LiYP4O12 [C2/c] by r2SCAN meta-GGA => isochoric specific heat capacity (298 K) 0.679 J/g·K
SrMn2(PO4)2 [R-3] by r²SCAN+U => isochoric specific heat capacity (298 K) 0.582 J/g·K
CaYAsSe [R3m] by r²SCAN+rVV10 => isochoric specific heat capacity (298 K) 0.336 J/g·K
CuGaGeS4 [I-4] by r2SCAN meta-GGA => isochoric specific heat capacity (298 K) 0.465 J/g·K